Simulation summary

r2SCAN+U predicts that Rb2KWF6 [Fm-3m] has an average QTAIM atomic volume of Rb of 28.2 Å3, an average QTAIM atomic volume of K of 17.2 Å3, an average QTAIM atomic volume of W of 13.5 Å3 and an average QTAIM atomic volume of F of 16.9 Å3.
r2SCAN+rVV10 gives C34H28S2 [P-1] an average QTAIM atomic volume of C of 10.5 Å3, an average QTAIM atomic volume of H of 6.7 Å3 and an average QTAIM atomic volume of S of 25.8 Å3.
r2SCAN+rVV10 gives IrTe3 [P2_1/c] an average QTAIM atomic volume of Ir of 20.0 Å3 and an average QTAIM atomic volume of Te of 30.6 Å3.
DFT (r2SCAN) predicts that Y6AgAu5 [Cmmm] has an average QTAIM atomic volume of Y of 15.8 Å3, an average QTAIM atomic volume of Ag of 27.3 Å3 and an average QTAIM atomic volume of Au of 31.1 Å3.
DFT (r2SCAN) gives Y5Zr4Co4 [I4/m] an average QTAIM atomic volume of Y of 18.6 Å3, an average QTAIM atomic volume of Zr of 22.7 Å3 and an average QTAIM atomic volume of Co of 26.9 Å3.
r2SCAN+U+rVV10 predicts that Tl3PbMn2Cl9 [P-3m1] has an average QTAIM atomic volume of Tl of 34.0 Å3, an average QTAIM atomic volume of Pb of 23.3 Å3, an average QTAIM atomic volume of Mn of 10.8 Å3 and an average QTAIM atomic volume of Cl of 30.1 Å3.
r2SCAN+rVV10 predicts that CsTi5Te8 [C2/m] has an average QTAIM atomic volume of Cs of 35.0 Å3, an average QTAIM atomic volume of Ti of 11.6 Å3 and an average QTAIM atomic volume of Te of 36.5 Å3.
DFT (r2SCAN) gives Sr2InGa4Al3 [P-4m2] an average QTAIM atomic volume of Sr of 19.8 Å3, an average QTAIM atomic volume of In of 25.3 Å3, an average QTAIM atomic volume of Ga of 27.7 Å3 and an average QTAIM atomic volume of Al of 15.4 Å3.